DFT results

PBEsol run on potassium platinum antimonide (K₂PtSb₂) in No. 63, (100)-oriented surface, 13.8 Å thick finished: surface ionisation energy = 2.82 eV
HSE06 run on BaCrF4 in I4/mcm, (101) surface, ending in F over Ba, from the bulk band edges finished: surface ionisation energy = 4.35 eV
HSE06 run on cesium manganese telluride (Cs₂Mn₃Te₄) in No. 72, (011)-oriented surface, Mn-terminated, with Te beneath, from the bulk band edges finished: surface ionisation energy = 5.86 eV
HSE06 run on half-Heusler SnPdHf(100) in No. 216, Pd-terminated, with HfSn beneath, from the bulk band edges finished: surface ionisation energy = 4.23 eV
HSE06 run on Cu2MgGeSe4 in I-42m, (101) surface, ending in Cu over Se, from the bulk band edges finished: surface ionisation energy = 6.09 eV
HSE06 run on Eu2PdH4 in Pnma, (010) surface, ending in H over Eu2PdH2, from the bulk band edges finished: surface ionisation energy = 3.60 eV
r2SCAN run on BeCdGe2P4 in I-4, (001) surface, ending in half a plane of P over BeGe, from the bulk band edges finished: surface ionisation energy = 5.68 eV
r²SCAN+rVV10 run on ordered Ba₀.₅Ca₀.₅Te₂(112) in No. 125 finished: surface ionisation energy = 4.14 eV
HSE06 run on CuSi₂P₃(110) in No. 9, P-terminated, with Si and P beneath, from the bulk band edges finished: surface ionisation energy = 5.70 eV
r2SCAN run on CdZn4Se5 in I-4, (120) surface finished: surface ionisation energy = 5.96 eV
r²SCAN+U run on orthorhombic FeGaO3 in Pna21, (100) surface, ending in O (out of 3 O) over 2 O (out of 3 O) and Fe2Ga2O3, from the bulk band edges finished: surface ionisation energy = 7.33 eV
r²SCAN+rVV10 run on titanium tin sulfide (Ti₃Sn₅S₁₂) in No. 6, (10-1)-oriented surface, Sn-terminated, with S, 2 S and Sn beneath, from the bulk band edges finished: surface ionisation energy = 4.63 eV
r²SCAN+rVV10 run on lead hafnium oxide (PbHfO₄) in No. 65, (010)-oriented surface finished: surface ionisation energy = 7.56 eV
r²SCAN+rVV10 run on Ca₆Se₅S(10-1) in No. 12, Ca₆Se₅S-terminated, with Ca₆Se₅S beneath, from the bulk band edges finished: surface ionisation energy = 4.96 eV
r2SCAN run on rubidium platinocyanide (Rb₂Pt(CN)₄) in No. 74, (100)-oriented surface, terminated by half a plane of Rb, with N beneath, from the bulk band edges finished: surface ionisation energy = 4.83 eV
vdW-DF3-opt1 run on SnCsFBr₂(010) in No. 11, 13.1 Å thick (remark: doubtful: the cells may differ in a second way, such as a distortion that only some of them made, so their differences needn't come from the stated change) finished: surface ionisation energy = 5.61 eV
r2SCAN run on arsenopyrite-type OsAsS(010) finished: surface ionisation energy = 5.07 eV
HSE06 run on InSiSe3 in P-31m, (10-13) surface, ending in Se over Se, half a plane of Si, Se, In, Se and Se, from the bulk band edges finished: surface ionisation energy = 6.31 eV
r2SCAN run on Mg₂SrBa₅Si₄O₁₆(101) in No. 12 finished: surface ionisation energy = 3.78 eV
sX-LDA run on CaAl2Te4 in I422, (100) surface, 4.0 Å film finished: surface ionisation energy = 5.95 eV
HSE06 run on In2Al2PSb3 in Cm, (010) surface, 6.6 Å film finished: surface ionisation energy = 5.32 eV
HSE06 run on BiSbTe₃(100) in No. 11, Te-terminated, with SbTe beneath, from the bulk band edges finished: surface ionisation energy = 5.22 eV
HSE06 run on SmK₃As₂S₈(110) in No. 15, terminated by half a plane of K, with As beneath, from the bulk band edges (remark: 4f levels left out) finished: surface ionisation energy = 6.22 eV
r2SCAN run on RuGaSbO₆(110) in No. 102, terminated by O (out of 3 O), with 2 O (out of 3 O) and Ga₂Ru₂Sb₂O₆ beneath, from the bulk band edges finished: surface ionisation energy = 6.48 eV